compound; symmetry; theory; remark; k (193 nm)
Ca2RuIrO6; C2/m; GGA-PBEsol; doubtful: two programs disagree under PBEsol; 1.307